According to r2SCAN+rVV10 shifted to the HSE06 gap, monoclinic Cs3Bi2ScS6 (space group C2/m, No. 12) has a refractive index n (λ → ∞) of 2.61, an ε∞ of 6.79, an index of refraction at 589 nm of 2.87, an optical anisotropy Δn in the long-wavelength limit of 0.237, a refractive-index anisotropy at 589 nm of 0.369 and a direct optical absorption onset E_onset at 1 μm⁻¹ of 3.00 eV.
According to r2SCAN+U shifted to the HSE06 gap, BaLaMnNbO6 (space group P1) has a refractive index n (λ → ∞) of 2.15, an ε∞ of 4.64, an index of refraction at 589 nm of 2.22, an optical anisotropy Δn in the long-wavelength limit of 0.020, a refractive-index anisotropy at 589 nm of 0.018 and an Abbe number of 23.
According to r2SCAN shifted to the HSE06 gap, orthorhombic RbPdH (space group Cmcm, No. 63) has a refractive index n (λ → ∞) of 2.24, an ε∞ of 5.02, an index of refraction at 589 nm of 2.69, an optical anisotropy Δn in the long-wavelength limit of 0.425, a refractive-index anisotropy at 589 nm of 1.060 and a direct optical absorption onset E_onset at 1 μm⁻¹ of 1.86 eV.
At the r2SCAN shifted to the HSE06 gap level, tetragonal Ce4Y2O11 (space group P-4m2, No. 115) shows a refractive index n (λ → ∞) of 2.24, an ε∞ of 5.02, an index of refraction at 589 nm of 2.35, an optical anisotropy Δn in the long-wavelength limit of 0.033, a refractive-index anisotropy at 589 nm of 0.038 and an Abbe number of 15.
At the r2SCAN shifted to the HSE06 gap level, hexagonal K3LaSi2O7 (space group P63/mmc, No. 194) shows a refractive index n (λ → ∞) of 1.60, an ε∞ of 2.57, an index of refraction at 589 nm of 1.62, an optical anisotropy Δn in the long-wavelength limit of 0.004, a refractive-index anisotropy at 589 nm of 0.004 and an Abbe number of 55.
According to r2SCAN shifted to the HSE06 gap, monoclinic CeSbO4Cl (space group C2/m, No. 12) has a refractive index n (λ → ∞) of 2.03, an ε∞ of 4.12, an index of refraction at 589 nm of 2.15, an optical anisotropy Δn in the long-wavelength limit of 0.099, a refractive-index anisotropy at 589 nm of 0.153 and an Abbe number of 8.7.
At the r2SCAN shifted to the HSE06 gap level, monoclinic Na3Gd(BO3)2 (space group P21/c, No. 14) shows a refractive index n (λ → ∞) of 1.65, an ε∞ of 2.72, an index of refraction at 589 nm of 1.67, an optical anisotropy Δn in the long-wavelength limit of 0.022, a refractive-index anisotropy at 589 nm of 0.023 and an Abbe number of 55.
According to r2SCAN+rVV10 shifted to the HSE06 gap, monoclinic Cs3GeSe3 (space group C2/c, No. 15) has a refractive index n (λ → ∞) of 2.14, an ε∞ of 4.58, an index of refraction at 589 nm of 2.30, an optical anisotropy Δn in the long-wavelength limit of 0.011, a refractive-index anisotropy at 589 nm of 0.098 and a direct optical absorption onset E_onset at 1 μm⁻¹ of 2.64 eV.
At the r2SCAN shifted to the HSE06 gap+SOC level, rhombohedral MgCdTe2 (space group R3m, No. 160) shows a refractive index n (λ → ∞) of 2.46, an ε∞ of 6.05, an index of refraction at 589 nm of 2.76, an optical anisotropy Δn in the long-wavelength limit of 0.008, a refractive-index anisotropy at 589 nm of 0.052 and a direct optical absorption onset E_onset at 1 μm⁻¹ of 2.08 eV.
At the r2SCAN+rVV10 shifted to the HSE06 gap level, triclinic C17H13F4NO (space group P-1, No. 2) shows a refractive index n (λ → ∞) of 1.79, an ε∞ of 3.21, an index of refraction at 589 nm of 1.86, an optical anisotropy Δn in the long-wavelength limit of 0.486, a refractive-index anisotropy at 589 nm of 0.608 and an Abbe number of 13.
At the r2SCAN+U shifted to the HSE06 gap level, monoclinic BaCeCl5 (space group C2/c, No. 15) shows a refractive index n (λ → ∞) of 1.75, an ε∞ of 3.06, an index of refraction at 589 nm of 1.77, an optical anisotropy Δn in the long-wavelength limit of 0.033, a refractive-index anisotropy at 589 nm of 0.035 and an Abbe number of 57.
At the r2SCAN+rVV10 shifted to the HSE06 gap level, monoclinic CsTaPS6 (space group P21/c, No. 14) shows a refractive index n (λ → ∞) of 2.38, an ε∞ of 5.65, an index of refraction at 589 nm of 2.58, an optical anisotropy Δn in the long-wavelength limit of 0.178, a refractive-index anisotropy at 589 nm of 0.276 and a direct optical absorption onset E_onset at 1 μm⁻¹ of 2.64 eV.